Crystal & Space group & Functional & Remark & Result \\
\hline
SnPb6S3Te4 & Cm & PET-MAD-S 1.6 (machine-learned potential) & - & volume of the conventional unit cell 907.7 Å³; number of atoms in the cell 28; volume per atom 32.42 Å³ \\
Ba₄Bi₂PN & Amm2 & DFT (PBE) & - & unit cell volume (Z = 2) 576.8 Å³; volume per atom 36.05 Å³ \\
ScMgSi & Pnma & r2SCAN meta-GGA & - & unit cell volume 228.5 Å³; number of atoms in the cell 12 \\
Y₄LuSb₅ & I4/m & DFT (PBEsol) & - & unit cell volume (20 atoms) 566.3 Å³ \\
Cd6Zn & R-3 & HSE06 hybrid DFT & - & unit cell volume (hexagonal axes, 21 atoms) 462.2 Å³ \\
AgAlSeS & I2₁2₁2₁ & PET-OMat-S (machine-learned potential) & - & volume of the conventional unit cell (Z = 4) 373.7 Å³; volume per atom 23.36 Å³ \\
CsYCuBr5 & C2/c & r²SCAN+rVV10 & - & unit cell volume (32 atoms) 1096 Å³; volume per atom 34.24 Å³ \\
La₂NiCu₃Sn₄ & P4̄m2 & r2SCAN meta-GGA & - & unit cell volume 212.2 Å³; number of atoms in the cell 10; volume per atom 21.22 Å³ \\
La₂Pd₂GeAs & P6̄m2 & PET-OMAD-S (machine-learned potential) & - & unit cell volume (6 atoms) 131.6 Å³; volume per atom 21.94 Å³ \\
Rh₃CuSb₂ & P3̄m1 & r²SCAN+rVV10 & - & cell volume V (6 atoms) 93.78 Å³ \\
Sc₄Te₄Se & C2/m & r²SCAN+rVV10 & - & cell volume 469.8 Å³; number of atoms in the cell 18; volume per atom 26.10 Å³ \\
ZrHf7Si8 & Pmmm & DFT (PBEsol) & - & cell volume (16 atoms) 272.8 Å³ \\
HfPtS₂Se₂ & P2/m & rev-vdW-DF2 & - & unit cell volume 132.1 Å³; number of atoms in the cell 6 \\
Pb2MgS3 & P-3m1 & mBEEF & - & unit cell volume 141.2 Å³; number of formula units Z 1 \\
NbV₂In₃ & C2/m & PET-OMAD-S (machine-learned potential) & - & unit cell volume 210.1 Å³; number of formula units Z 2; volume per atom 17.51 Å³ \\
RbScPo₂ & R3̄m & DFT (PBEsol) & doubtful: it relaxed to a cell whose proportions differ from the given one's by over 8% & cell volume V (hexagonal axes) 425.2 Å³; number of atoms in the cell 12 \\